r2SCAN+rVV10 predicts that amorphous Ti60Zr28Mg12 oxide (remark: a learned potential made the glass) has a density of 4.38 g/cm^3.